Calculated properties

W₃Os₄B₃ (P6₃mc, #186); r²SCAN; unit-cell volume 242.0 Å³; number of formula units Z 2; volume per atom 12.10 Å³
TiZrSi₂ (C2/m, #12); r²SCAN; unit cell volume 130.8 Å³; number of formula units Z 2
Tl₅HgVO₆ (P-31c, #163); PBE+U; unit-cell volume (26 atoms) 467.7 Å³
Mn4CoPd (P4/mmm); r²SCAN (remark: doubtful: it relaxed to a cell whose proportions differ from the given one's by over 8%); unit cell volume (Z = 1) 88.29 Å³
orthorhombic CaTiO3 (Pnma); rigid-ion Morse (force field); unit cell volume 224.7 Å³; number of formula units Z 4; volume per atom 11.23 Å³
Cu₄Zn₅CoS₁₀ (R3m, #160); r²SCAN; unit cell volume (hexagonal axes) 1108 Å³; number of formula units Z 3
β-strontium disilicide; PET-OMat-S (machine-learned potential); cell volume V 276.5 Å³; number of formula units Z 4
ZrTa2C (Cmmm); r²SCAN; volume of the unit cell 130.1 Å³; number of atoms in the cell 8; volume per atom 16.26 Å³
HfZr₂GeO₈ (C222, #21); r²SCAN; cell volume V 317.2 Å³; number of atoms in the cell 24
Au₃Cu₂ (R-3m, #166); TM; volume of the unit cell (hexagonal axes, Z = 3) 226.0 Å³
LiTlO (R-3m, #166); r2SCAN+rVV10; volume of the unit cell (hexagonal axes) 271.5 Å³; number of formula units Z 6
W₃TaGeSi₇ (Imm2, #44); PBEsol; unit cell volume (Z = 2) 332.2 Å³